19H-silicon carbide; GGA-PBEsol; volume of the conventional unit cell 393.3 Å³; number of atoms in the cell 38; volume per atom 10.35 Å³
Cs2CdPbO4 (space group P1); GGA-PBEsol; unit cell volume (Z = 3) 424.7 Å³
PbZn$_{3}$Te$_{2}$Se$_{2}$ (space group Cmm2, orthorhombic); GGA-PBEsol; volume of the unit cell (16 atoms) 436.2 Å³; volume per atom 27.26 Å³
Cd$_{3}$Zn$_{2}$SeTe$_{4}$ (space group F222, orthorhombic); GGA-PBEsol; unit cell volume 1206 Å³; number of formula units Z 4